First-principles data

Calculations on α-strontium metatantalate with HSE06 yield a net spin moment of 0.0 μB per atom.